Q: What does PBEsol give for TaW2Cu (F-43m)?
A: The formation energy is 0.25 eV per atom.

Task: estimate the HSE06 result for CaHf2O3F4 (R-3m).
Answer: formation energy -3.67 eV per atom

Task: estimate the LDA result for Zn3WN4 (P-43m).
Answer: formation energy -0.47 eV per atom

Q: What does HSEsol give for Li2BeCl4 (I-42m)?
A: The formation energy is -1.81 eV per atom.
In experiments on Li2BeCl4 (phase not stated), the formation enthalpy is -1320 kJ/mol, or -1.9544 eV/atom (298 K).

Task: estimate the r2SCAN result for tetragonal cesium azide.
Answer: formation energy -0.20 eV per atom
In experiments on it, the formation enthalpy is -4.7 kcal/mol, or -0.051 eV/atom (298 K).

Q: What does PBE give for UAu2Si2 (I4/mmm)?
A: The formation energy is -0.25 eV per atom.

Task: estimate the r²SCAN+rVV10 result for KTeSe (P41212).
Answer: formation energy -0.69 eV per atom

Task: estimate the r2SCAN result for Ni (nickel) (nonmagnetic calculation).
Answer: formation energy 0.12 eV per atom

Task: estimate the r2SCAN result for Pb2AuReO6 (P-1).
Answer: formation energy -1.34 eV per atom

Q: What does PBE give for TaCuNiAl (P4mm) (remark: doubtful: it includes the strain energy of another functional's geometry)?
A: The formation energy is -0.25 eV per atom.

Task: estimate the PBE result for NiCuAl2 (P4/mmm).
Answer: formation energy -0.44 eV per atom

Q: What does r²SCAN+rVV10 give for Mn6Sb2Se3 (R3m)?
A: The formation energy is -0.48 eV per atom.

Q: What does PBE give for Cs2KPdAu (P63/mmc)?
A: The formation energy is -0.06 eV per atom.

Task: estimate the LDA result for CoNi2Pd (P2/m).
Answer: formation energy 0.10 eV per atom

Q: What does HSE06 give for NaFePO5 (P1)?
A: The formation energy is -1.95 eV per atom.

Q: What does HSE06 give for Cu3AlS3 (P-31m)?
A: The formation energy is -0.51 eV per atom.

Q: What does r2SCAN give for Na2CrSe2 (C2/m)?
A: The formation energy is -1.01 eV per atom.

Task: estimate the PBE result for Cu2SnS4 (R-3m).
Answer: formation energy -0.29 eV per atom

Task: estimate the PBEsol result for HgPb3F8 (Pm-3m).
Answer: formation energy -2.13 eV per atom

Task: estimate the HSE06 result for BiO2 (bismuth dioxide) (P42/mnm).
Answer: formation energy -0.77 eV per atom

Q: What does PET-OMAD-S (machine-learned potential) give for Mg6P2SbAs (C2/m)?
A: The formation energy is -0.40 eV per atom.

Task: estimate the r²SCAN+rVV10 result for PbSiO4 (Cmcm).
Answer: formation energy -1.94 eV per atom

Task: estimate the PBEsol result for Li2Rh (P6/mmm).
Answer: formation energy -0.09 eV per atom

Q: What does r2SCAN give for LiMgNiSb (F-43m)?
A: The formation energy is -0.37 eV per atom.

Q: What does r2SCAN give for TlLuO2 (R-3m)?
A: The formation energy is -2.56 eV per atom.

Task: estimate the r2SCAN result for Li2SrZrF8 (I-4).
Answer: formation energy -3.83 eV per atom

Q: What does HSEsol give for Ra2HgSe2 (P4/nmm)?
A: The formation energy is -1.63 eV per atom.

Task: estimate the PBEsol result for TiSb2 (titanium diantimonide) (I4/mcm).
Answer: formation energy -0.47 eV per atom

Task: estimate the r²SCAN+rVV10 result for BeBrCl (Cmc21).
Answer: formation energy -1.42 eV per atom

Task: estimate the r²SCAN+rVV10 result for AuScGeTe3 (R3m).
Answer: formation energy -0.52 eV per atom

Task: estimate the r²SCAN+rVV10 result for Cr2O3Cl3 (Cc).
Answer: formation energy -1.65 eV per atom

Q: What does r²SCAN+rVV10 give for Cs2CuInCl6 (Imm2)?
A: The formation energy is -1.72 eV per atom.